Computed values

Compound; Space group; Case; Method; Result
OsHBr2Cl4; C2/m; -2% biaxial strain in the (100) plane; DFT-LDA; magnetic moment 0.37 μB per atom
InZrSe2; C2/m; -; r2SCAN+rVV10; mean interband ε2 from 800 to 2500 nm 8.9
Sr4SbAsO; I4mm; As vacancy, in the growth that favours it most; r2SCAN+rVV10 with HSE06 band edges; "formation energy with Fermi level at valence band top (charge +3) -1.62 eV; formation energy with Fermi level at valence band top (charge +2) -1.57 eV; formation energy with Fermi level at valence band top (charge +1) -0.71 eV; formation energy with Fermi level at valence band top (charge 0) 1.02 eV"
SrCO3; R3m; +2% uniaxial strain along [1-100]; HSE12s; lowest optical phonon at the zone centre (negative if imaginary) 88.94 cm⁻¹
FeNi2Rh; I-4m2; -; r²SCAN; "interband ε2 (0.5 eV) 66; interband ε2 (0.75 eV) 39; interband ε2 (1 eV) 32; interband ε2 (1.25 eV) 32; interband ε2 (1.5 eV) 36; interband ε2 (2 eV) 34"
Lu(OH)2Cl; Pnma; -; r2SCAN+rVV10; "electron mass within layers 0.98 m_e; electron density of states mass 1.0 m_e; effective density of conduction states at 300 K 2.5e+19 per cm³; distance to the next conduction band 0.25 eV; hole mass 1.7 m_e; hole mass within layers 1.4 m_e"
Sb2O2(Se2O5)(SeO3)2; Pc; -; r²SCAN; "bulk over shear modulus 1.72; longitudinal sound speed 4.19 km/s; transverse sound speed 2.39 km/s; mean sound speed 2.66 km/s; Debye temperature 328 K; minimum lattice thermal conductivity 0.86 W/(m K)"
YFeGe2; P21/m; -; r²SCAN; magnetic moment 0.00 μB per atom
BiCdS2Br; C2/m; cadmium on the bismuth site; r2SCAN with HSE06 band edges; emission width at 300 K (electron capture at charge 0) 0.49 eV
La2Pd4InP3; P-4m2; -; r²SCAN; "absorption of a small sphere in water (400 to 700 nm) 17 μm²/μm³; absorption of a small sphere in water (700 to 1350 nm) 7.8 μm²/μm³"
SrAlSbO4; P-1; -; r²SCAN; formation energy -2.61 eV per atom
Zr9O10; C2; compare: mixture; DFT-LDA; "volume in LDA 11.95 Å³ per atom; formation energy in LDA -3.144 eV per atom"